DFT results

compound, space group, theory, result
LaY2AlO, P4/mmm, r²SCAN, "ε″ (interband, 3 eV) 8.2; ε″ (interband, 5 eV) 4.8"
Sc2Ag8Zn, C2/m, r²SCAN, "ε″ (interband, 3 eV) 13; ε″ (interband, 5 eV) 4.2"
tetragonal SnZn2Ti, P4/mmm, r²SCAN, "ε″ (interband, 3 eV) 16; ε″ (interband, 5 eV) 15"
rhombohedral Al3PdMg2, R-3m, r²SCAN, "ε″ (interband, 3 eV) 12; ε″ (interband, 5 eV) 5.1"
Pd2CuAg, P4/mmm, r²SCAN, "ε″ (interband, 0.5 eV) 19; ε″ (interband, 0.75 eV) 21; ε″ (interband, 1 eV) 22; ε″ (interband, 1.25 eV) 21; ε″ (interband, 1.5 eV) 21; ε″ (interband, 2 eV) 14"
Lu4NiGa12, Im-3m, r²SCAN, "ε″ (interband, 3 eV) 19; ε″ (interband, 5 eV) 7.2"
tetragonal Sn3CoLa, I4mm, r²SCAN, "ε″ (interband, 3 eV) 18; ε″ (interband, 5 eV) 9.4"
tetragonal Pd2HfCa, P4/mmm, r²SCAN, "ε″ (interband, 0.5 eV) 38; ε″ (interband, 0.75 eV) 38; ε″ (interband, 1 eV) 41; ε″ (interband, 1.25 eV) 22; ε″ (interband, 1.5 eV) 14; ε″ (interband, 2 eV) 7.7"
tetragonal Rh2HfMg, P4/mmm, r²SCAN, "ε″ (interband, 3 eV) 9.2; ε″ (interband, 5 eV) 13"
orthorhombic AgPt3La4, Pmm2, r²SCAN, "ε″ (interband, 0.5 eV) 49; ε″ (interband, 0.75 eV) 25; ε″ (interband, 1 eV) 19; ε″ (interband, 1.25 eV) 14; ε″ (interband, 1.5 eV) 12; ε″ (interband, 2 eV) 10"
monoclinic Al2Ga2AgMg2, C2/m, r²SCAN, "ε″ (interband, 0.5 eV) 72; ε″ (interband, 0.75 eV) 58; ε″ (interband, 1 eV) 44; ε″ (interband, 1.25 eV) 34; ε″ (interband, 1.5 eV) 30; ε″ (interband, 2 eV) 26"
tetragonal GaPdLaN, P4/nmm, r²SCAN, "ε″ (interband, 3 eV) 7.7; ε″ (interband, 5 eV) 7.2"
Sc5SeS4, R-3m, r²SCAN, "ε″ (interband, 3 eV) 0.68; ε″ (interband, 5 eV) 5.1"
tetragonal RuCoCaP2, I-4m2, r²SCAN, "ε″ (interband, 3 eV) 8.1; ε″ (interband, 5 eV) 7.6"
tetragonal InNi4La2P3, P-4m2, r²SCAN, "ε″ (interband, 0.5 eV) 58; ε″ (interband, 0.75 eV) 29; ε″ (interband, 1 eV) 18; ε″ (interband, 1.25 eV) 17; ε″ (interband, 1.5 eV) 16; ε″ (interband, 2 eV) 15"
tetragonal Fe4MoV5, P4/mmm, r²SCAN, "ε″ (interband, 3 eV) 23; ε″ (interband, 5 eV) 10"
orthorhombic Ga6YCa5, Immm, r²SCAN, "ε″ (interband, 3 eV) 9.7; ε″ (interband, 5 eV) 4.4"
monoclinic Y3La4S8, C2/m, r²SCAN+rVV10, "ε″ (interband, 0.5 eV) 19; ε″ (interband, 0.75 eV) 11; ε″ (interband, 1 eV) 4.4; ε″ (interband, 1.25 eV) 2.2; ε″ (interband, 1.5 eV) 1.4; ε″ (interband, 2 eV) 1.3"
tetragonal CaSr2, I4/mmm, r²SCAN, "ε″ (interband, 0.5 eV) 52; ε″ (interband, 0.75 eV) 30; ε″ (interband, 1 eV) 22; ε″ (interband, 1.25 eV) 16; ε″ (interband, 1.5 eV) 11; ε″ (interband, 2 eV) 4.4"